First-principles data

According to r2SCAN+rVV10, HfGeF8 (Cccm) has a total magnetic moment of 0.00 μB/formula unit. At the GGA-PBE level, barium arsenide (BaAs3) (C2/m) shows a total magnetic moment of 0.00 μB/formula unit. According to r²SCAN, spinel V2CuS4 has a total magnetic moment of 3.01 μB/formula unit. According to r2SCAN+rVV10, potassium bismuth selenide (K2Bi8Se13) (C2/m) has a total magnetic moment of 0.00 μB/formula unit. At the r2SCAN+U level, zinc nickel cobalt oxide (ZnNi2Co2O5) (R-3m) shows a total magnetic moment of 0.00 μB/formula unit. According to HSE, CrNaP2S7 (C2) (remark: other calculations of this phase find no net moment) has a total magnetic moment of 3.00 μB/formula unit. At the r²SCAN level, niobium iron boride (NbFe2B) (Cmcm) shows a total magnetic moment of 0.00 μB/formula unit. At the r2SCAN+rVV10 level, lithium metaphosphate (Pna2_1) shows a total magnetic moment of 0.00 μB/formula unit.